Computed values

* YS₂ (No. 14): r2SCAN constant-volume heat capacity at 50 K 14.7 J/(mol K), constant-volume heat capacity at 100 K 39.3 J/(mol K), constant-volume heat capacity at 200 K 61.5 J/(mol K), constant-volume heat capacity at 298 K 68.1 J/(mol K), constant-volume heat capacity at 600 K 73.2 J/(mol K), constant-volume heat capacity at 1000 K 74.1 J/(mol K)
* Ta₃Ni (No. 223): PBEsol+DMFT linear specific heat coefficient γ 8.236 mJ/(mol K²)
* Ta₄C₃N (No. 221): r2SCAN E_hull 81 meV per atom, cohesive energy 8.21 eV per atom, DOS at EF 0.33 per eV per atom, γ_band 6.24 mJ/(mol K²), volumetric mass density 14.63 g/cc, SOC-corrected formation energy -0.765 eV per atom
* Sc₈MgC₄ (No. 12): r2SCAN E_hull 35 meV per atom, cohesive energy 5.46 eV per atom, DOS at EF 0.58 per eV per atom, γ_band 17.9 mJ/(mol K²), volumetric mass density 3.11 g/cc